DFT results

r2SCAN predicts that cubic MnCuZn2 [Fm-3m] has a total magnetic moment per formula unit of 3.78 μB.
r²SCAN+rVV10 gives hexagonal LaGe2 [P6/mmm] a magnetic moment of 0.00 μB per formula unit.
PBEsol predicts that DyAgCu3Au [Cm] (remark: another spin order may be lower) has a total magnetic moment of 4.81 μB per formula unit.
HSE06 gives Ge2V2Te5 [P-3m1] (remark: another spin order may be lower) a magnetic moment of 4.08 μB/formula unit.
r²SCAN+rVV10 predicts that orthorhombic Ca2CdAs2 [Cmc21] has a magnetic moment per formula unit of 0.00 μB.
r2SCAN gives hexagonal TiMnIr6 [P-6m2] (remark: another spin order may be lower) a M_tot of 2.46 μB per formula unit.
r²SCAN+rVV10 gives tetragonal K2TcOCl4 [P4/mmm] a total magnetic moment per formula unit of 0.00 μB.
r²SCAN+rVV10 predicts that triclinic BaIn2GeS6 [P1] has a total magnetic moment of 0.00 μB/formula unit.
r2SCAN gives Sc5Si2Bi2 [Cmce] a magnetic moment of 0.00 μB per formula unit.
r²SCAN+rVV10 gives tetragonal Au2InAlS4 [I-42m] a total magnetic moment per formula unit of 0.00 μB.
vdW-DF-cx gives 6R-PbI2 [R-3m] a net magnetic moment of 0.00 μB per formula unit.
r2SCAN gives Rb2NaAlP2 [Ibam] a M_tot of 0.00 μB per formula unit.